alpha-Cr: theory against experiment

### Entropy at 300 K
| source | value | notes |
|---|---|---|
| r2SCAN | 21.84 J/(K mol Cr) | calculated |
| PET-OMAD-S (machine-learned potential) | 22.98 J/(K mol Cr) | calculated |
| PBE | 22.8 J/(K mol Cr) | calculated |
| PBEsol | 22.1 J/(K mol Cr) | calculated |
| experiment | 23.8 J/(mol K) | standard entropy, bcc, 298 K |
| experiment | 24 J/(mol K) | standard entropy, 298 K |
| experiment | 23.6 J/(mol K) | standard entropy, bcc, 298 K |

### Young's modulus
| source | value | notes |
|---|---|---|
| PET-OMAD-S (machine-learned potential) | 247.6 GPa | calculated |
| LDA | 350.7 GPa | calculated |
| revPBE | 288 GPa | calculated |
| optB86b-vdW | 328 GPa | calculated |
| rVV10 | 323 GPa | calculated |
| PBEsol | 347.6 GPa | calculated |
| PET-OMat-S (machine-learned potential) | 296.6 GPa | calculated |
| r²SCAN+D4 | 273 GPa | calculated |
| MEAM (force field) | 306.6 GPa | calculated |
| BLYP | 263 GPa | calculated |
| HSE06+D3 | 273 GPa | calculated |
| r2SCAN | 266 GPa | calculated |
| PBE | 326.1 GPa | calculated |
| HSE06 | 219 GPa | calculated |
| experiment | 279.1 GPa | isotropic |
| experiment | 279 GPa | 293 K |
| experiment | 289 GPa | 293 K |
| experiment | 278.38 GPa | 298 K, quasi-isotropic |

### C11
| source | value | notes |
|---|---|---|
| r²SCANh | 272 GPa | calculated |
| MEAM (force field) | 344.1 GPa | calculated |
| BLYP | 385 GPa | calculated |
| r2SCAN | 550.5 GPa | calculated |
| PET-OMat-S (machine-learned potential) | 418.7 GPa | calculated |
| PBE | 494.4 GPa | calculated |
| PBEsol | 540 GPa | calculated |
| B3LYP | 232 GPa | calculated |
| PET-OMAD-S (machine-learned potential) | 429.6 GPa | calculated |
| RPBE | 367 GPa | calculated |
| HSE06 | 225 GPa | calculated |
| r²SCAN0 | 216 GPa | calculated |
| LDA | 573.3 GPa | calculated |
| vdW-DF3-opt2 | 481 GPa | calculated |
| experiment | 350 GPa | single crystal, 293 K |
| experiment | 346 GPa | single crystal |
| experiment | 339.8 GPa | bcc, 298 K |
| experiment | 348 GPa | bcc |